Computed values

1. NaCuUSe₃ [Cmcm]: r2SCAN shifted to the HSE06 gap static refractive index n(0) 2.50, clamped-ion dielectric permittivity ε(∞) 6.27, real part of the complex refractive index at 589 nm 2.77, long-wavelength birefringence 0.308, 589 nm birefringence 0.538, photon energy at which the direct absorption coefficient reaches 1 μm⁻¹ 2.34 eV
2. CsK₂CaBr₅ [Immm]: r2SCAN+rVV10 shifted to the HSE06 gap static refractive index n(0) 1.65, clamped-ion dielectric permittivity ε(∞) 2.74, real part of the complex refractive index at 589 nm 1.68, long-wavelength birefringence 0.011, 589 nm birefringence 0.012, Vd 36
3. K₂CuF₈ [C2/m]: r2SCAN shifted to the HSE06 gap static refractive index n(0) 1.63, clamped-ion dielectric permittivity ε(∞) 2.65, real part of the complex refractive index at 589 nm 1.71, long-wavelength birefringence 0.080, 589 nm birefringence 0.076, photon energy at which the direct absorption coefficient reaches 1 μm⁻¹ 2.39 eV
4. NiMn₃Sn₂(PO₄)₆ [P1]: r2SCAN+U shifted to the HSE06 gap static refractive index n(0) 1.90, clamped-ion dielectric permittivity ε(∞) 3.62, real part of the complex refractive index at 589 nm 1.18, long-wavelength birefringence 0.254, 589 nm birefringence 1.025, photon energy at which the direct absorption coefficient reaches 1 μm⁻¹ 1.55 eV